Hf6CrRu5 (space group Immm); r2SCAN; spontaneous magnetization: 0.10 T; spin polarisation at the Fermi level: -59 %
KPt(PO4)2 (space group P-3); r2SCAN; spontaneous magnetization: 0.071 T; spin polarisation at the Fermi level: -65 %
intermetallic SrCa2MgNi (space group P4/mmm); r2SCAN; spontaneous magnetization: 0.040 T; spin polarisation at the Fermi level: -4 %
V4Si2N (space group Pbam); r2SCAN; spontaneous magnetization: 0.034 T; spin polarisation at the Fermi level: 6 %
3R-niobium(IV) selenide; r2SCAN+rVV10; spontaneous magnetization: 0.15 T; spin polarisation at the Fermi level: -70 %
sodium chromium neptunium nitride Na3CrNp2N6 (space group C2/m); r2SCAN; spontaneous magnetization: 0.37 T
double perovskite Sr2NiReO6; r2SCAN+U; spontaneous magnetization: 0.29 T; spin polarisation at the Fermi level: 100 %
intermetallic Co2Ni2Pt (space group C2/m); r2SCAN; spontaneous magnetization: 1.14 T; spin polarisation at the Fermi level: -71 %
aluminum chromium chloride AlCrCl6 (space group C2); r2SCAN+U+rVV10; spontaneous magnetization: 0.20 T
francium molybdenum bromide FrMoBr6 (space group C2/c); r2SCAN+U+rVV10; spontaneous magnetization: 0.045 T
neptunium titanium iodide NpTiI6 (space group P-31m); r2SCAN+U+rVV10; spontaneous magnetization: 0.11 T
rubidium uranium plutonium oxide RbUPuO6 (space group C2/m); r2SCAN; spontaneous magnetization: 0.20 T
cesium thorium neptunium selenide Cs3ThNp2Se6 (space group C2/m); r2SCAN+rVV10; spontaneous magnetization: 0.25 T; spin polarisation at the Fermi level: 40 %
intermetallic CrNi14Cu (space group P4/mmm); r2SCAN; spontaneous magnetization: 0.39 T; spin polarisation at the Fermi level: -69 %
intermetallic Nb6AuAl (space group Pm-3); r2SCAN; spontaneous magnetization: 0.16 T; spin polarisation at the Fermi level: -4 %
intermetallic ZrCrCo (space group Amm2); r2SCAN; spontaneous magnetization: 0.40 T; spin polarisation at the Fermi level: -20 %
Na4EuSi2Se6 (space group C2); r2SCAN+rVV10; spontaneous magnetization: 0.25 T
intermetallic Hf2CrPd (space group P4/mmm); r2SCAN; spontaneous magnetization: 0.18 T; spin polarisation at the Fermi level: -36 %
intermetallic Sc8Zn2In (space group C2/m); r2SCAN; spontaneous magnetization: 0.017 T; spin polarisation at the Fermi level: 1 %
lanthanum cadmium rhodium oxide La2CdRhO6 (space group P21/c); r2SCAN; spontaneous magnetization: 0.086 T
Cr2Ti3V(PO4)6 (space group P1); r2SCAN+U; spontaneous magnetization: 0.13 T
lithium chromium chloride Li5CrCl8 (space group Cmmm); r2SCAN+U; spontaneous magnetization: 0.13 T
calcium scandium ruthenium oxide CaScRuO6 (space group P-31c); r2SCAN; spontaneous magnetization: 0.10 T; spin polarisation at the Fermi level: 100 %
potassium cadmium uranium telluride KCdUTe3 (space group P21/m); r2SCAN+rVV10; spontaneous magnetization: 0.16 T